Computed values

formula & space group & case & functional & calculated least direct gap by G0W0, before the exciton [eV] \\
\hline
KSbO$_2$ & C2/c & gap: G0W0 & G0W0 from r2SCAN & 3.65 \\